Simulation summary

4H-tin disulfide (SnS2), element: Sn / r2SCAN+rVV10, harmonic / ratio of the lowest phonon gap's upper edge to its lower (1 if there is no gap) by r2SCAN: 1.06 / zero-point energy by r2SCAN: 39.5 meV per atom / vibrational entropy at 298 K by r2SCAN: 87.0 J/(mol K) / mean frequency of Sn's vibrations by r2SCAN: 138 cm⁻¹ / mean force constant of Sn by r2SCAN: 181 N/m / root-mean-square displacement of Sn along one axis at 0 K by r2SCAN: 0.0386 Å [measured: SnS2 (P-3m1): standard entropy = 87.5 J/(mol K) (298 K)]
Ti8C4N3 in C2/m / r²SCAN / energy above hull: 30 meV/atom / cohesive energy: 6.87 eV/atom / states at Fermi level: 0.29 per eV per atom / unenhanced Sommerfeld coefficient: 10.3 mJ/(mol K²) / density: 5.01 g/cm³
V4AlC3 MAX phase / r2SCAN+DMFT at 600 K with a fixed double counting / magnetic ions' share of the states at the poorer edge of the gap by DMFT, taken as 0 if there is no gap or a wide band sets it: 0.00 % / electronic heat capacity coefficient by DMFT: 8.16 mJ/(mol K²)
InSe3 in P1 / r2SCAN+rVV10 / isochoric heat capacity (50 K): 43.2 J/(mol K) / isochoric heat capacity (100 K): 72.8 J/(mol K) / isochoric heat capacity (200 K): 91.2 J/(mol K) / isochoric heat capacity (298 K): 95.6 J/(mol K) / isochoric heat capacity (600 K): 98.8 J/(mol K) / isochoric heat capacity (1000 K): 99.2 J/(mol K)